Computed values

Within SevenNet-0 (machine-learned potential), TaWN in P4/nmm is found to have a formation energy per atom of -0.72 eV atom⁻¹. Within DFT (r2SCAN), Y3CuSn3 in C2/m is found to have a formation energy per atom of -0.74 eV atom⁻¹. AcCoC2 in Amm2 was studied in DFT (r2SCAN), where its formation energy per atom equals -0.17 eV atom⁻¹. Within PET-MAD-S 1.6 (machine-learned potential), CdZrF6 in R-3 (remark: doubtful: it relaxed to a cell whose proportions differ from the given one's by over 8%) is found to have a formation energy per atom of -3.46 eV atom⁻¹. Mg4HgS5 in I-4 was studied in DFT (r2SCAN), where its formation energy per atom equals -1.36 eV atom⁻¹. Within r²SCAN+SOC, Pb3ZnSeTe3 in Amm2 is found to have a formation energy per atom of -0.41 eV atom⁻¹. YGe2 in Cmmm was studied in DFT (r2SCAN), where its formation energy per atom equals -0.61 eV atom⁻¹. Hf8Zr8C12F9 in P-3m1 was studied in DFT (r2SCAN), where its formation energy per atom equals -1.92 eV atom⁻¹. Within DFT (r2SCAN), V3CoN in Cmcm is found to have a formation energy per atom of -0.64 eV atom⁻¹. S2I2O11 in P21/c was studied in r²SCAN+rVV10, where its formation energy per atom equals -0.81 eV atom⁻¹. CeMoO4Cl in P21/c was studied in r²SCAN+U, where its formation energy per atom equals -2.68 eV atom⁻¹. Within r²SCAN+rVV10, CuAu2InO6 in C2/c is found to have a formation energy per atom of -0.70 eV atom⁻¹. Ce4C4Br3 in P-1 was studied in DFT (r2SCAN), where its formation energy per atom equals -1.16 eV atom⁻¹. Within DFT (r2SCAN), ZnTaNbO6 in P1 is found to have a formation energy per atom of -2.64 eV atom⁻¹. Cs2KRhF6 in Fm-3m was studied in r²SCAN+SOC (remark: doubtful: it includes the strain energy of another functional's geometry), where its formation energy per atom equals -2.66 eV atom⁻¹. YAsS in Pnma was studied in hybrid DFT (HSE06) (remark: doubtful: it includes the strain energy of another functional's geometry), where its formation energy per atom equals -1.76 eV atom⁻¹. Within DFT (r2SCAN), Ag24MnSb7O32 in C2 is found to have a formation energy per atom of -0.78 eV atom⁻¹. Within DFT (r2SCAN), Cu3Ag3Sn2 in Pmm2 (1 + 1 superlattice) is found to have a formation energy per atom of 0.11 eV atom⁻¹. Within RPA@r²SCAN, CuNbVO6 in P1 (remark: doubtful: it includes the strain energy of another functional's geometry) is found to have a formation energy per atom of -2.08 eV atom⁻¹. Ti3FeIr2 in P4/mmm was studied in DFT (r2SCAN), where its formation energy per atom equals -0.70 eV atom⁻¹. Pr2Ni3Ge5 in Ibam was studied in DFT (r2SCAN), where its formation energy per atom equals -0.67 eV atom⁻¹. NbIr in P4/mmm was studied in DFT (PBEsol), where its formation energy per atom equals -0.53 eV atom⁻¹. Th2N2Te in I4/mmm was studied in HSEsol, where its formation energy per atom equals -2.04 eV atom⁻¹. Within DFT (r2SCAN), BaMg2O3 in P-3m1 is found to have a formation energy per atom of -2.58 eV atom⁻¹.